iridium zinc silicide IrZn2Si (P63/mmc, No. 194) by r²SCAN => wavelength of the reflectance dip 690 nm, minimum reflectance of the dip 37 %